We ran r2SCAN+rVV10 on rhombohedral Lu2Y5N6F2 [R-3m] and found that its mean surface energy of the equilibrium shape is 0.68 J/m², its share of the equilibrium shape on its main form of face is 68 %, its flatness of the equilibrium shape is 4.52, its elongation of the equilibrium shape is 1, its sphericity of the equilibrium shape is 0.61 and its formation energy of a 5 nm particle is -2.336 eV per atom.